YFeSn [P4/nmm] (on the lattice of YFeGe) was studied in PBEsol+DMFT, where its Sommerfeld constant equals 13.413 mJ/(mol K²).
Within DFT-r2SCAN, Zn3CuNi4 [No. 166] is found to have an energy above the convex hull of 15 meV/atom, a cohesive energy of the solid of 3.54 eV atom⁻¹, a density of states at the Fermi energy of 0.50 per eV per atom, an unrenormalized Sommerfeld coefficient γ0 of 9.44 mJ/(mol K²) and a ρ_calc of 9.03 g/cc.
Within r²SCAN, quasi-harmonic to first order, at constant pressure, with the electrons' part, if any, Be2ZnSi3N6 [No. 8] is found to have a heat capacity at constant pressure at 300 K (r2SCAN) of 169 J/(mol K).
Within DFT-r2SCAN, Ti2ZrPb3O9 [No. 8] is found to have a heat capacity at constant volume (50 K) of 78 J/(mol K), a heat capacity at constant volume (100 K) of 156 J/(mol K), a heat capacity at constant volume (200 K) of 258 J/(mol K), a heat capacity at constant volume (298 K) of 306 J/(mol K), a heat capacity at constant volume (600 K) of 352 J/(mol K) and a heat capacity at constant volume (1000 K) of 366 J/(mol K).
CoFeHf [No. 74] was studied in DFT-r2SCAN, where its energy above the convex hull equals 49 meV/atom, its cohesive energy of the solid equals 5.52 eV atom⁻¹, its density of states at the Fermi energy equals 0.62 per eV per atom, its unrenormalized Sommerfeld coefficient γ0 equals 4.38 mJ/(mol K²), its ρ_calc equals 11.54 g/cc and its formation energy E_f calculated with spin–orbit coupling (SOC) equals -0.273 eV atom⁻¹.
Within PBEsol+DMFT, Al4FeSc2Si2 [No. 139] is found to have a Sommerfeld constant of 11.781 mJ/(mol K²).
Pd2Ta5 [No. 139] was studied in PBEsol+DMFT, where its Sommerfeld constant equals 13.468 mJ/(mol K²).
YHfPt4Si2 [Amm2] was studied in DFT-r2SCAN, where its energy above the convex hull equals 29 meV/atom, its cohesive energy of the solid equals 6.47 eV atom⁻¹, its density of states at the Fermi energy equals 0.28 per eV per atom, its unrenormalized Sommerfeld coefficient γ0 equals 5.20 mJ/(mol K²), its ρ_calc equals 13.85 g/cc and its formation energy E_f calculated with spin–orbit coupling (SOC) equals -1.136 eV atom⁻¹.
Within DFT-r2SCAN, cubic magnesium stannide (Mg2Sn) is found to have a vib. entropy (50 K) of 10.2 J/(mol K), a vib. entropy (100 K) of 33.3 J/(mol K), a vib. entropy (200 K) of 73.2 J/(mol K), a vib. entropy (298 K) of 100.5 J/(mol K), a vib. entropy (600 K) of 151.2 J/(mol K) and a vib. entropy (1000 K) of 189.0 J/(mol K). Measurements on Mg2Sn (Fm-3m) find a standard entropy of 101.5 J/(mol K) (298 K).
Within r²SCAN+rVV10, a-Ti0.8Bi0.2O1.9 (remark: a learned potential made the glass) is found to have a vibrational entropy at 300 K of 2.31 k_B per atom and a vibrational zero-point energy of 70.0 meV/atom.
Within DFT-r2SCAN, FeLa3SiS7 [No. 173] is found to have a vib. entropy (50 K) of 42 J/(mol K), a vib. entropy (100 K) of 128 J/(mol K), a vib. entropy (200 K) of 274 J/(mol K), a vib. entropy (298 K) of 378 J/(mol K), a vib. entropy (600 K) of 576 J/(mol K) and a vib. entropy (1000 K) of 726 J/(mol K).
Mn(N2H4)(SO4) [Pccn] was studied in DFT-r2SCAN, where its vib. entropy (50 K) equals 14 J/(mol K), its vib. entropy (100 K) equals 49 J/(mol K), its vib. entropy (200 K) equals 116 J/(mol K), its vib. entropy (298 K) equals 170 J/(mol K), its vib. entropy (600 K) equals 298 J/(mol K) and its vib. entropy (1000 K) equals 415 J/(mol K).
CoVP [No. 62] was studied in DFT-r2SCAN, where its energy above the convex hull equals 0.0 meV/atom, its cohesive energy of the solid equals 5.10 eV atom⁻¹, its density of states at the Fermi energy equals 0.07 per eV per atom, its unrenormalized Sommerfeld coefficient γ0 equals 0.54 mJ/(mol K²) and its ρ_calc equals 6.85 g/cc.
Within DFT-r2SCAN, Sn2Ga2Ca3SiO12 [No. 142] is found to have a heat capacity at constant volume (50 K) of 38 J/(mol K), a heat capacity at constant volume (100 K) of 136 J/(mol K), a heat capacity at constant volume (200 K) of 286 J/(mol K), a heat capacity at constant volume (298 K) of 368 J/(mol K), a heat capacity at constant volume (600 K) of 456 J/(mol K) and a heat capacity at constant volume (1000 K) of 482 J/(mol K).
The (010) surface of Nb2WRuO8 [Cmmm] (6.9 Å film) was studied in PBEsol+DMFT, where its Sommerfeld constant equals 46.82 mJ/(mol K²).
Within r²SCAN+rVV10, rubidium magnesium iodide (RbMgI3) [No. 62] is found to have a vib. entropy (50 K) of 55.0 J/(mol K), a vib. entropy (100 K) of 118.5 J/(mol K), a vib. entropy (200 K) of 196.5 J/(mol K), a vib. entropy (298 K) of 245.0 J/(mol K), a vib. entropy (600 K) of 331.0 J/(mol K) and a vib. entropy (1000 K) of 394.5 J/(mol K).
Within DFT-r2SCAN, AlLi2K3F9 [No. 164] is found to have an energy above the convex hull of 26 meV/atom, a cohesive energy of the solid of 4.28 eV atom⁻¹, a density of states at the Fermi energy of 0.19 per eV per atom, an unrenormalized Sommerfeld coefficient γ0 of 6.8 mJ/(mol K²) and a ρ_calc of 3.03 g/cc.
Within DFT-r2SCAN, AgIr3La6 [No. 11] is found to have an energy above the convex hull of 8 meV/atom, a cohesive energy of the solid of 5.44 eV atom⁻¹, a density of states at the Fermi energy of 0.65 per eV per atom, an unrenormalized Sommerfeld coefficient γ0 of 15.2 mJ/(mol K²), a ρ_calc of 8.31 g/cc and a formation energy E_f calculated with spin–orbit coupling (SOC) of -0.630 eV atom⁻¹.
Within DFT-r2SCAN, Al4Au3La2Ge [No. 115] is found to have an energy above the convex hull of 0.0 meV/atom, a cohesive energy of the solid of 4.42 eV atom⁻¹, a density of states at the Fermi energy of 0.34 per eV per atom, an unrenormalized Sommerfeld coefficient γ0 of 8.0 mJ/(mol K²), a ρ_calc of 8.42 g/cc and a formation energy E_f calculated with spin–orbit coupling (SOC) of -0.814 eV atom⁻¹.
Within DFT-PBEsol, Be2MgP2 [No. 164] is found to have a min. optical phonon freq. at Γ (imag. as negative) of 161.8 cm⁻¹, an average linear thermal expansion coefficient at 300 K of 10.61 ppm/K, a CTE perpendicular to c at 300 K of 9.191 ppm/K, a CTE ∥ c at 300 K of 13.45 ppm/K, a Grüneisen coefficient at a temperature of 300 K of 1.259 and a constant-pressure heat capacity (Cp) at 300 K of 100.80 J/(mol K).
MnFeTiP3O12 [No. 161] was studied in r²SCAN+U, where its vib. entropy (50 K) equals 18 J/(mol K), its vib. entropy (100 K) equals 70 J/(mol K), its vib. entropy (200 K) equals 189 J/(mol K), its vib. entropy (298 K) equals 293 J/(mol K), its vib. entropy (600 K) equals 535 J/(mol K) and its vib. entropy (1000 K) equals 743 J/(mol K).
Within DFT-r2SCAN, Y5Ga2B8 [P4/mbm] is found to have an energy above the convex hull of 8 meV/atom, a cohesive energy of the solid of 5.74 eV atom⁻¹, a density of states at the Fermi energy of 0.41 per eV per atom, an unrenormalized Sommerfeld coefficient γ0 of 14.4 mJ/(mol K²) and a ρ_calc of 5.13 g/cc.
Within PBEsol+DMFT, a (001)-oriented slab of Al4NiSc2Si2 (around 9 Å in thickness, indices relative to the ordered structure's axes, outermost Sc exchanged for Mg) is found to have a Sommerfeld constant of 6.561 mJ/(mol K²).
Within r²SCAN+U, Na2NiInF7 [Pnma] is found to have a heat capacity at constant volume (50 K) of 47 J/(mol K), a heat capacity at constant volume (100 K) of 121 J/(mol K), a heat capacity at constant volume (200 K) of 205 J/(mol K), a heat capacity at constant volume (298 K) of 238 J/(mol K), a heat capacity at constant volume (600 K) of 264 J/(mol K) and a heat capacity at constant volume (1000 K) of 271 J/(mol K).
Within DFT-r2SCAN, HfZnMgO4 [No. 74] is found to have a heat capacity at constant volume (50 K) of 18.9 J/(mol K), a heat capacity at constant volume (100 K) of 50.4 J/(mol K), a heat capacity at constant volume (200 K) of 105.0 J/(mol K), a heat capacity at constant volume (298 K) of 134.4 J/(mol K), a heat capacity at constant volume (600 K) of 162.4 J/(mol K) and a heat capacity at constant volume (1000 K) of 170.1 J/(mol K).
Within DFT-r2SCAN, Cu2B2Se3S [C2] is found to have a vib. entropy (50 K) of 17.6 J/(mol K), a vib. entropy (100 K) of 60.8 J/(mol K), a vib. entropy (200 K) of 141.6 J/(mol K), a vib. entropy (298 K) of 204.0 J/(mol K), a vib. entropy (600 K) of 329.6 J/(mol K) and a vib. entropy (1000 K) of 428.8 J/(mol K).
Hf3Ru4Si [No. 229] was studied in DFT-r2SCAN, where its average linear thermal expansion coefficient at 300 K equals 6.804 ppm/K, its Grüneisen coefficient at a temperature of 300 K equals 1.853, its constant-pressure heat capacity (Cp) at 300 K equals 189.84 J/(mol K) and its 298.15 K entropy equals 248.80 J/(mol K).
Within DFT-r2SCAN, NbCu2KS4 [No. 40] is found to have a heat capacity at constant volume (50 K) of 63.2 J/(mol K), a heat capacity at constant volume (100 K) of 115.2 J/(mol K), a heat capacity at constant volume (200 K) of 164.0 J/(mol K), a heat capacity at constant volume (298 K) of 180.8 J/(mol K), a heat capacity at constant volume (600 K) of 194.4 J/(mol K) and a heat capacity at constant volume (1000 K) of 197.6 J/(mol K).
Within DFT-r2SCAN, Pd2LaSi [No. 63] is found to have an energy above the convex hull of 0.0 meV/atom, a cohesive energy of the solid of 5.15 eV atom⁻¹, a density of states at the Fermi energy of 0.54 per eV per atom, an unrenormalized Sommerfeld coefficient γ0 of 5.08 mJ/(mol K²) and a ρ_calc of 7.88 g/cc.
Within DFT-r2SCAN, In5LaSr4 [No. 123] is found to have an energy above the convex hull of 25 meV/atom, a cohesive energy of the solid of 2.87 eV atom⁻¹, a density of states at the Fermi energy of 0.48 per eV per atom, an unrenormalized Sommerfeld coefficient γ0 of 11.3 mJ/(mol K²) and a ρ_calc of 5.37 g/cc.
filled skutterudite Ru4PrAs12 was studied in DFT-r2SCAN, where its energy above the convex hull equals 1 meV/atom, its density of states at the Fermi energy equals 0.39 per eV per atom, its unrenormalized Sommerfeld coefficient γ0 equals 15.6 mJ/(mol K²) and its ρ_calc equals 7.70 g/cc. In experiments on it, the Sommerfeld coefficient is 70 mJ/(mol K²) (filled skutterudite, single crystal).
Within DFT-r2SCAN, RhYBC [No. 129] is found to have an energy above the convex hull of 33 meV/atom, a cohesive energy of the solid of 6.47 eV atom⁻¹, a density of states at the Fermi energy of 0.36 per eV per atom, an unrenormalized Sommerfeld coefficient γ0 of 3.36 mJ/(mol K²) and a ρ_calc of 6.73 g/cc.